First-principles data

trigonal InAl2 (space group #164); GGA-PBE; unit cell volume (Z = 1): 61.10 Å³
tetragonal Nb5Ga3 (space group #140); GGA-PBEsol; unit cell volume: 526.4 Å³; number of atoms in the cell: 32; volume per atom: 16.45 Å³
rhombohedral RbIrF6 (space group #166); HSE; unit cell volume (hexagonal axes, Z = 3): 417.2 Å³
tetragonal BaSrInTaO6 (space group #139); MACE-MPA-0 (machine-learned potential); unit cell volume (Z = 4): 582.8 Å³